First-principles data

| Crystal | Space group | System | Theory | Remark | Result | experiment |
|---|---|---|---|---|---|---|
| Sc3GaO6 | R-3, rhombohedral | substitutional germanium impurity at the gallium site (Ge_Ga) (site 1 of 2), 1 in 4 | DFT (r2SCAN) | doubtful | net spin magnetisation per cell 0.464 μ_B; largest single-site spin moment (m_max) 0.027 μ_B | - |
| LiY2AuO2Te2 | P-4m2, tetragonal | - | DFT (r2SCAN) | - | formation energy per atom -2.2 eV per atom | - |
| La4Ga3Sn | Pmm2 | - | DFT (PBEsol) | - | formation energy per atom -0.7 eV per atom | - |
| Sr2SeH2 | P-3m1, trigonal | - | BEEF-vdW | - | K0 35 GPa | - |
| Ag8NbP7N16(10-1) slab | C2, monoclinic | - | DFT (r2SCAN) | may be polar | surface energy 1.4 J/m² | - |
| Bi2AsP | R3m, rhombohedral | - | r2SCAN+rVV10 | - | EFG Vzz (As) -3.52 ×10²¹ V/m²; η of the EFG at As 0.00; magnitude of e²qQ/h at the As site 26.5 MHz; highest-frequency As NQR line 13.2 MHz; EFG Vzz (P) -2.18 ×10²¹ V/m²; η of the EFG at P 0.00 | - |
| Be3Al2Si6O18 | P6/mcc, hexagonal | - | hybrid DFT (HSE06) | - | C33 290 GPa; C44 65.6 GPa; C66 89.6 GPa | C33 283.4 GPa (hexagonal, single crystal, 298 K), C44 65.3 GPa (beryl, single crystal, 298 K), C66 97.25 GPa (beryl) |
| Ti3W | Cmcm, orthorhombic | - | DFT (r2SCAN) | - | ħω_p 3.54 eV; Fermi-surface rms average of vF 2.38 ×10⁵ m/s; ρ0 × λ 10.8 ×10⁻¹⁶ Ω m²; minimum unscreened plasma frequency 3.45 eV; ħω_p (max) 3.67 eV; ρλ product along the best axis 9.13 ×10⁻¹⁶ Ω m² | - |
| CsTlGeSeS2 | C2/m | - | r2SCAN+rVV10 shifted to the HSE06 gap | - | calculated onset–gap separation (E_onset − E_gap) 0.37 eV; lowest photon energy with direct absorption coefficient α_dir ≥ 10 μm⁻¹ 3.01 eV; direct optical absorption coefficient α at λ = 589 nm 0.00 per μm; limiting efficiency of a 0.5-micrometre-thick solar cell based on the direct absorption spectrum 5.5 % | - |
| RbCaBr3 | Pnma, orthorhombic | - | r2SCAN+rVV10 | - | shortest Ca–Br bond length 2.86 Å; shortest Rb–Br bond length 3.42 Å | - |
| Ca2Ga2GeO7 | P21, monoclinic | n-type conduction | HSE06+SOC | - | maximum PF/τ at 300 K 2.6 ×10¹⁰ W/(m K² s); maximum PF/τ at 600 K 7.3 ×10¹⁰ W/(m K² s); maximum PF/τ at 900 K 13 ×10¹⁰ W/(m K² s) | - |
| ZrNi15Ge4 | P4/mmm, tetragonal | - | DFT (r2SCAN) | - | R at λ = 450 nm 53 %; R at λ = 550 nm 64 %; R at λ = 633 nm 68 %; R at λ = 650 nm 69 % | - |